{"formula": "RaFe2(P2O7)2", "sg": "P-1", "xc": "r2SCAN+U", "Neel temperature [K]": 25, "mean field temperature [K]": 42, "Curie Weiss temperature [K]": -55, "magnon bandwidth [meV]": 4.9, "fastest magnon speed [km/s]": 3.0, "slowest magnon speed [km/s]": 0.78}
{"formula": "CsKAg2Te2", "sg": "P-3m1", "case": "temperature: 300, bands: hse06, carriers: holes, doping: 19", "xc": "r2SCAN's bands fitted to HSE06's (with spin-orbit coupling)", "band gap of the bands used, in HSE06 with spin-orbit coupling [eV]": 1.25}
{"formula": "LuPdSn", "sg": "P-62m", "xc": "r2SCAN", "states at Fermi level with spin-orbit coupling [per eV per atom]": 0.38}
{"formula": "Bi3S4", "sg": "C2/m", "xc": "r2SCAN+rVV10", "elastic constant (C44) [GPa]": 6.0, "elastic constant (C55) [GPa]": 11.9, "elastic constant (C66) [GPa]": 5.4, "elastic constant (C15) [GPa]": -4.9, "elastic constant (C25) [GPa]": -1.5, "elastic constant (C35) [GPa]": 1.4}